Calculated properties

Q: What does r²SCAN+rVV10 give for Nb2AuS4 (R-3m)?
A: The ΔH_f is -1.08 eV/atom.

Task: estimate the MS1 result for Mg4CaGe3 (P4/mmm).
Answer: ΔH_f -0.35 eV/atom

Task: estimate the r2SCAN result for Ag8Sb6O19 (I23).
Answer: ΔH_f -1.03 eV/atom

Q: What does r2SCAN give for Ni2NaSbTe2 (P6_3/mmc)?
A: The ΔH_f is -0.43 eV/atom.

Q: What does MACE-MPA-0 (machine-learned potential) give for Ba6Se3Te2S (C2/m)?
A: The ΔH_f is -1.95 eV/atom.

Task: estimate the PBEsol result for GaCoSc2 (P4/mmm).
Answer: ΔH_f -0.52 eV/atom

Q: What does LDA give for IrRuTiMg (F-43m)?
A: The ΔH_f is -0.54 eV/atom.

Q: What does PBEsol give for Al5P4Sb (R3m)?
A: The ΔH_f is -0.44 eV/atom.